## CdO(100)/Sr2ZnN2(001) junction
r2SCAN+rVV10 results
interfacial work of separation: 1.14 J/m²
minimum interfacial distance: 2.42 Å
interface dipole: 2.77 eV

## R-3m CdCN2(01-12) on P-3m1 SrZn2P2(0001)
r2SCAN+rVV10 results
interfacial work of separation: 0.811 J/m²
minimum interfacial distance: 2.06 Å
interface dipole: -0.289 eV

## TaO2(110)/InP(110) junction
r2SCAN+rVV10 results
remark: this method failed a lab check: work of separation
interfacial work of separation: 0.886 J/m²

## Fm-3m ZrO2(111) on R-3m KPrTe2(0001)
r2SCAN+rVV10 results
interfacial work of separation: 0.22 J/m²
minimum interfacial distance: 2.96 Å
interface dipole: 0.95 eV

## Pnma TiSi(001) on Cmcm BaZnOS(010)
r2SCAN+rVV10 results
remark: this method failed a lab check: work of separation
interfacial work of separation: 0.68 J/m²

## P21 HfZrO4(001) [ferroelectric hafnia (100)] on Cmcm Ca3VN3(100)
r2SCAN+rVV10 results
interfacial work of separation: 1.69 J/m²
minimum interfacial distance: 2.06 Å
interface dipole: 1.61 eV

## MgO(100)/SrZn2As2(10-11) junction
r2SCAN+rVV10 results
interfacial work of separation: 0.487 J/m²
minimum interfacial distance: 2.24 Å
interface dipole: -0.814 eV

## NdBO3(101)/AgYTe2(001) junction
r2SCAN+rVV10 results
interfacial work of separation: 1.06 J/m²
minimum interfacial distance: 2.20 Å
interface dipole: -1.74 eV

## Al(111)/V3Si(100) junction
r2SCAN+rVV10 results
interfacial work of separation: 3.31 J/m²
minimum interfacial distance: 2.41 Å
ΔΦ (Al relative to V3Si): 0.275 eV

## SrPd5(10-10)/cubic GaN(110) junction
r2SCAN+rVV10 results
remark: this method failed a lab check: work of separation
interfacial work of separation: 1.98 J/m²

## La(111) on a Ti-terminated Ti5Si3(0001) (Mn5Si3 type) substrate
r2SCAN+rVV10 results
interfacial work of separation: 2.46 J/m²
work of adhesion (capped at twice the metal surface energy): 1.70 J/m²
contact angle: 0 °
interfacial distance: 1.88 Å

## P-6m2 TaN(11-20) on Cmcm Ca3VN3(010)
r2SCAN+rVV10 results
remark: this method failed a lab check: work of separation
interfacial work of separation: 2.41 J/m²

## Fm-3m ErSb(100) on P212121 As2O5(100)
r2SCAN+rVV10 results
remark: this method failed a lab check: work of separation
interfacial work of separation: 2.39 J/m²

## ZnWO4(111)/InTaO4(11-1) junction
r2SCAN+rVV10 results
interfacial work of separation: 1.11 J/m²
minimum interfacial distance: 2.07 Å
interface dipole: 0.347 eV

## I-42d CuInS2(101) on P-3m1 La2O3(0001)
r2SCAN+rVV10 results
interfacial work of separation: 0.780 J/m²
minimum interfacial distance: 2.04 Å
interface dipole: 1.42 eV

## LaPb3(110)/Ge(110) junction, coincidence cell 2
r2SCAN+rVV10 results
remark: this method failed a lab check: work of separation
interfacial work of separation: 1.55 J/m²

## Tl(0001) on a Ti5Si3(10−10) (Mn5Si3 type) substrate
r2SCAN+rVV10 results
interfacial work of separation: 1.42 J/m²
work of adhesion (capped at twice the metal surface energy): 0.94 J/m²
contact angle: 0 °
interfacial distance: 2.31 Å

## CoPt(001)/Fe(100) junction
r2SCAN+rVV10 results
interfacial work of separation: 4.34 J/m²
minimum interfacial distance: 2.28 Å
ΔΦ (CoPt relative to Fe): 0.89 eV

## LuS(100)/Ca3WO6(010) junction
r2SCAN+rVV10 results
remark: this method failed a lab check: work of separation
interfacial work of separation: 1.73 J/m²

## c-BN(110)/InSe(0001) (P6_3/mmc) junction
r2SCAN+rVV10 results
interfacial work of separation: 0.333 J/m²
minimum interfacial distance: 3.25 Å
interface dipole: 0.0891 eV

## TiN(100)/MgBr2(0001) junction
r2SCAN+rVV10 results
remark: this method failed a lab check: work of separation
interfacial work of separation: 0.308 J/m²

## MgF2(100)/BeO2H2(001) junction
r2SCAN+rVV10 results
interfacial work of separation: 1.02 J/m²
minimum interfacial distance: 1.66 Å
interface dipole: 1.10 eV

## Al(111)/CuSbS2(001) junction
r2SCAN+rVV10 results
remark: this method failed a lab check: work of separation
interfacial work of separation: 0.885 J/m²

## ZnSe(110)/Si(110) junction, coincidence cell 3
r2SCAN+rVV10 results
interfacial work of separation: 1.36 J/m²
minimum interfacial distance: 2.33 Å
interface dipole: -0.431 eV

## Ga7Te10(01-12)/K2PdCl4(201) junction
r2SCAN+rVV10 results
interfacial work of separation: 0.38 J/m²
minimum interfacial distance: 2.36 Å
interface dipole: 0.56 eV

## Ba2CaWO6(110)/BaO(100) junction
r2SCAN+rVV10 results
interfacial work of separation: 1.07 J/m²
minimum interfacial distance: 1.99 Å
interface dipole: 2.21 eV

## Gd2BiO2(101)/Bi2Ru2O7(111) junction
r2SCAN+rVV10 results
interfacial work of separation: 1.94 J/m²
minimum interfacial distance: 2.21 Å
ΔΦ (Gd2BiO2 relative to Bi2Ru2O7): -3.16 eV

## Nb3Si2(100)/Zr5Al3C(10-10) junction
r2SCAN+rVV10 results
interfacial work of separation: 3.33 J/m²
minimum interfacial distance: 2.38 Å
ΔΦ (Nb3Si2 relative to Zr5Al3C): -1.22 eV

## Sn(101)/BAs(111)B junction
r2SCAN+rVV10 results
remark: this method failed a lab check: work of separation
interfacial work of separation: 1.47 J/m²

## Pm-3m ZrRu(100) on Fm-3m TiN(100)
r2SCAN+rVV10 results
interfacial work of separation: 2.94 J/m²
minimum interfacial distance: 2.14 Å
ΔΦ (ZrRu relative to TiN): 1.31 eV

## Cu2CdGeTe4(110)/Al4CO4(010) junction
r2SCAN+rVV10 results
interfacial work of separation: 0.76 J/m²
minimum interfacial distance: 1.89 Å
interface dipole: -0.06 eV

## PtSi(101)/cubic La2O3(110) junction
r2SCAN+rVV10 results
remark: this method failed a lab check: work of separation
interfacial work of separation: 1.23 J/m²